Within r²SCAN, Mn2RhCu (Pmm2) is found to have a formation energy from the elements of -0.21 eV atom⁻¹.